Simulation summary

Tl$_{3}$YBi$_{2}$S$_{6}$ (C2/m, #12) by r2SCAN+rVV10 -> effective mass of electrons 0.28 m0
Tl$_{2}$(HF$_{2}$)$_{2}$F (P$\bar{1}$, #2) by r²SCAN -> effective mass of electrons 2.20 m0